First-principles data

Compound & Space group & Case & Method & Remark & Result \\
\hline
Al$_2$Se$_5$ & C2/m, #12 & holes in the valence band & r²SCAN + SOC & - & maximum PF/τ at room temperature with a Seebeck coefficient of at least 100 μV/K in magnitude 6.9 ×10¹⁰ W/(m K² s) \\
Au$_4$SSe$_5$ & Pmmn, #59 & - & r²SCAN & - & enthalpy of formation 0.09 eV per atom \\
AlBa$_2$Ge$_3$ & Fmmm, #69 & - & r²SCAN & - & orbital-resolved DOS at E$_F$ for Ba 5d (eV⁻¹ per Ba atom) 0.52; orbital-resolved DOS at E$_F$ for Al 3p (eV⁻¹ per Al atom) 0.35; orbital-resolved DOS at E$_F$ for Ge 4s (eV⁻¹ per Ge atom) 0.12; orbital-resolved DOS at E$_F$ for Ge 4p (eV⁻¹ per Ge atom) 0.29 \\
Ga$_2$Np & P6/mmm, #191 & - & r²SCAN & - & cell volume per atom 21.7 Å³ per atom \\
UTiNb2O10 & Fddd & electrons & r²SCAN + SOC & The electrons are so heavy that they may hop rather than move in bands, which the calculation assumes & highest power factor normalised by the relaxation time at room temperature 1.8 ×10¹⁰ W/(m K² s); highest power factor normalised by the relaxation time at 600 K 1.1 ×10¹⁰ W/(m K² s); highest power factor normalised by the relaxation time at 900 K 0.74 ×10¹⁰ W/(m K² s) \\
pyrochlore Mn$_2$O$_7$Tm$_2$ & - & T = 300 K & r²SCAN+U & - & median mean free path Λ of thermal energy carriers 42 nm; median group velocity v$_g$ of the heat carriers 3.5 km s⁻¹; median relaxation time τ of the heat carriers 9.8 ps \\
Ba$_2$Mn$_2$O$_5$ & Pbam, #55 & - & r²SCAN+U and HSE06 & - & ion-clamped dielectric constant 4.99; vibrational part of the static dielectric constant 11.2; refractive index n 2.23; n$_{max}$ − n$_{min}$ 0.032; electronic zero-frequency reflectivity R(0) 0.146; high-frequency polarizability α$_∞$ 17.3 Å³ per formula unit \\
TiVCu & Cmmm & - & optB88-vdW & - & electronic density of states near the Fermi level (within about 0.2 eV) 1.038 states/eV per atom \\
Al$_2$BCo$_2$La & P4/mmm, #123 & - & PBEsol+DMFT & - & largest persistent d-electron local moment in the paramagnet 0.348 μB; largest instantaneous d-electron local moment 1.411 μB; quasiparticle mass renormalisation 1.528 \\
FePdSb & P4/nmm & spins 90° spiral & HSE06 & - & calculated band gap 0.00 eV \\
AuPtZr$_2$ & P4/mmm, #123 & - & PBEsol & - & enthalpy of formation -0.72 eV per atom \\
Ge$_6$Ir$_7$Sc$_4$ & Im$\bar{3}$m, #229 & (111)-oriented surface, top layer Ir, then 3 Ge & r²SCAN & - & WF 4.61 eV \\
CH$_2$ClF (R-31) & P2$_1$, #4 & at p = 4 GPa & LDA & - & calculated band gap 6.04 eV \\
amorphous ZnO-WO$_3$-In$_2$O$_3$ (21.3 mol% WO$_3$ and 6.4 mol% In$_2$O$_3$, balance ZnO) & - & - & r²SCAN+rVV10 & a learned potential made the glass; this method failed its lab check; its conductivities tend to be low & κ$_{AF}$ at 600 K 0.693 W/m·K \\
AgAsKRb & Ama2, #40 & - & r²SCAN+rVV10 shifted to the HSE06 gap & - & real part of the refractive index for E ∥ a at 589 nm 3.48; RI at 589 nm (along b) 3.31; c-axis refractive index at 589 nm 2.65 \\
Cl$_4$Na$_2$O$_2$Ru & I4/mmm, #139 & - & LDA & without LO-TO splitting & highest optical phonon frequency at Γ 904 1/cm \\
Co$_3$Ni$_3$Ta$_2$ & Pmmm, #47 & - & r²SCAN & - & electronic DOS at the Fermi energy 0.53 per eV per atom \\
C$_{20}$H$_{18}$Cr & P2$_1$/c, #14 & - & r²SCAN+rVV10 & - & cell volume per atom 9.6 Å³ per atom \\
AlMoV$_2$ & P4$_2$/mmc, #131 & - & MS1 & - & enthalpy of formation -0.17 eV per atom \\
Co$_2$In$_3$Ni$_2$ & R3m, #160 & - & PBEsol & - & magnetic moment 0.46 μB/atom \\
Lu$_4$O$_{12}$Zr$_3$ & P1, #1 & T = 600 K & r²SCAN & - & lattice thermal conductivity κ$_L$ in the a direction 2.0 W/m·K; lattice thermal conductivity along the b axis 1.9 W/m·K; κ$_{lat}$ (c axis) 1.7 W/m·K \\
As$_2$BiSr$_4$ & I$\bar{4}$2d, #122 & - & r²SCAN+rVV10 & - & nearest-neighbour bond length d(Sr–As) 3.12 angstrom; nearest-neighbour bond length d(Sr–Bi) 3.30 angstrom \\
AuInTe$_4$ & C2/m, #12 & - & SevenNet-0 (machine-learned potential) & - & minimum optical phonon frequency ω$_{min}$ at the Γ point (imaginary modes negative) -42.77 1/cm \\
NaNdSe$_2$ & R$\bar{3}$m, #166 & - & r²SCAN + SOC & - & undoped thermopower S at 900 K with relaxation time inversely proportional to the DOS -729 μV/K \\